DFT results

1. Zn8Se7S [F-43m], neutral Zn vacancy, site 16e at 0.13 0.13 0.13, Zn-rich: r2SCAN meta-GGA unrelaxed formation energy 3.98 eV, change of net moment 0.0 μB
2. lanthanum vanadite [Imma]: r²SCAN+U shifted to the HSE06 gap theoretical onset above band gap 0.02 eV, onset of direct absorption at 10 per μm 2.80 eV, direct absorption at 589 nm 0.00 per μm, efficiency of an ideal solar cell 0.5 μm thick by direct absorption 7.8 %
3. kesterite copper cadmium germanium selenide: r2SCAN meta-GGA density 5.624 g/cm³, mean distance to the nearest neighbour 2.437 Å, lattice constant a 5.693 Å, lattice constant c 11.44 Å, mean distance from the Cd site to its 4 nearest neighbours 2.635 Å; vs measured: Cu2CdGeSe4 (α, stannite type, I-42m): density 5.45 g/cm³
4. MgWPt6 [P4/mmm]: r2SCAN meta-GGA electrons per atom (filled shells, W 5d) 4.7, band centre from the Fermi level (filled shells, W 5d) -4.28 eV, electrons per atom (filled shells, Pt 5d) 9.0, band centre from the Fermi level (filled shells, Pt 5d) -3.93 eV
5. Cs4AgI3 [Cmmm]: HSE06 hybrid DFT theoretical smallest direct gap 2.622 eV
6. B4 zinc oxide, As_{O}, in the growth limit that most favours this defect: r²SCAN with HSE06 band edges (remark: further charges may be stable) formation energy with Fermi level in mid gap 2.67 eV
7. Ag3Zn8Ga2 [R-3m]: r2SCAN meta-GGA theoretical band gap 0.00 eV
8. strontium arsenide [Pnma], evaluated at temperature T = 600 K: r²SCAN+rVV10 median free path (heat carriers) 6.3 nm, median speed (heat carriers) 2.1 km/s, median lifetime (heat carriers) 2.9 ps
9. CePd2Si2 [I4/mmm], dilute Sc solute: r2SCAN meta-GGA (remark: it replaces Ce) heat of solution at saturation 0.19 eV, change of volume -8.0 Å³ per solute atom
10. (001)-oriented SbVO4 surface [P21/c], 7.7 Å thick film: HISS (remark: not the ground state) surface ionization energy 6.58 eV
11. AuAl5S8 [F-43m], temperature: 300: Boltzmann equation in PET-MAD, on a structure that the potential relaxed and DFT didn't mean lattice thermal conductivity at 300 K by the Boltzmann equation in a learned potential 1.74 W/(m K), lattice thermal conductivity in its best direction at 300 K by the Boltzmann equation in a learned potential 1.74 W/(m K), lattice thermal conductivity in its worst direction at 300 K by the Boltzmann equation in a learned potential 1.74 W/(m K), ratio of the best direction's lattice thermal conductivity to the worst's at 300 K by the Boltzmann equation in a learned potential 1.00, mean lattice thermal conductivity with one isotope of each element at 300 K by the Boltzmann equation in a learned potential 1.75 W/(m K), mean width of the phonons, as a share of their frequency, at 300 K by the Boltzmann equation in a learned potential 4.17 %
12. Ba3HfZrTiO9 [P3m1], +1% biaxial strain parallel to (0001): HSE06 hybrid DFT lattice constant a 5.871 Å, lattice constant c 7.081 Å, density 6.862 g/cm³, mean distance to the nearest neighbour 2.205 Å, shortest distance from Ti to its first shell of neighbours 1.992 Å, longest distance from Ti to its first shell of neighbours 1.997 Å